{"formula": "BaMg2Sb2", "sg": "No. 164", "case": "carriers: electrons", "xc": "PBEsol, with HSE06's band energies", "best-axis electron mobility from a full-matrix-element calculation [cm²/Vs]": 120, "electron mobility perpendicular to the c axis in a tetragonal, trigonal or hexagonal crystal [cm²/Vs]": 120, "mobility of electrons along the unique axis c of a uniaxial crystal [cm²/Vs]": 34, "product of the electron mobility and the 3/2 power of the relative DOS effective mass [cm²/Vs]": 120, "electron momentum relaxation time [fs]": 18, "abs(S) at n_e = 10¹⁸ cm⁻³ (same model) [μV K⁻¹]": 490}